First-principles data

formula & symmetry & case & method & share of the lattice thermal conductivity that is tunnelling between modes at 300 K by the Boltzmann equation in r2SCAN, with one element's mass changed [%] & share of the heat-carrying phonons' scattering that is by four-phonon collisions at 300 K by the Boltzmann equation in r2SCAN, with one element's mass changed [%] & free path beyond which half of the heat is carried at 300 K by the Boltzmann equation in r2SCAN, with one element's mass changed [nm] & lattice thermal conductivity along a at 300 K by the Boltzmann equation in r2SCAN, with one element's mass changed [W/(m K)] & lattice thermal conductivity along b at 300 K by the Boltzmann equation in r2SCAN, with one element's mass changed [W/(m K)] & lattice thermal conductivity along c at 300 K by the Boltzmann equation in r2SCAN, with one element's mass changed [W/(m K)] \\
\hline
orthorhombic Li$_2$MgSiS$_4$ & No. 31 & temperature: 300, mass of: Li, mass: 108.0 & Boltzmann equation in r2SCAN+rVV10, with Li's mass set to 108 & 3.36 & 10.5 & 110.5 & 4.87 & 3.18 & 4.43 \\
rhombohedral LiGe$_3$SbTe$_5$ & No. 160 & temperature: 300, mass of: Li, mass: 72.6 & Boltzmann equation in r2SCAN, with Li's mass set to 72.6 & 40.45 & 28.2 & 2.2 & 0.81 & 0.81 & 0.31 \\
pyrite-type MgTe2 & Pa-3 & temperature: 300, mass of: Mg, mass: 101.0 & Boltzmann equation in r2SCAN, with Mg's mass set to 101 & 6.00 & 9.0 & 25.6 & 2.17 & 2.17 & 2.17 \\